Computed values

[at 0 K, r2SCAN] Ba3Ga3TaSi2O14 [P321, trigonal]: largest clamped Pockels coefficient r = 1.10 pm/V, largest clamped n³r over the permittivity along the field = 0.57 pm/V, clamped n³r in the best direction = 6.5 pm/V